Computed values

Within PBEsol, monoclinic HfNbO4 (No. 14) is found to have a volume of the conventional unit cell (Z = 2) of 144.3 Å³.

rhombohedral Sb2S3 (No. 167) was studied in PBEsol (remark: doubtful: it relaxed to a cell whose proportions differ from the given one's by over 8%), where its volume of the conventional unit cell (hexagonal axes, Z = 6) equals 780.7 Å³.

BaSrTiF6 (P21/m) was studied in r2SCAN+U, where its volume of the conventional unit cell (18 atoms) equals 283.7 Å³.

tetragonal PmTb4N5 (No. 87) was studied in r²SCAN, where its volume of the conventional unit cell (Z = 2) equals 305.6 Å³.